Computed values

r2SCAN gives Ti2Pd on AlN(0001) an interface energy of 1.75 J/m².
r2SCAN gives ScB2 on c-BN(001) an interface energy of 2.99 J/m².